First-principles data

| formula | symmetry | case | method | remark | photoluminescence linewidth at room temperature for recombination of a valence-band hole with the defect in charge state +2 [eV] |
|---|---|---|---|---|---|
| orthorhombic Rb₂Li₁₄Pb₃O₁₄ | Immm | Cr dopant on a Li site (Cr_Li), site 8l at 0 0.35 0.27 | r²SCAN with HSE06 band edges | further charges may be stable | 0.64 |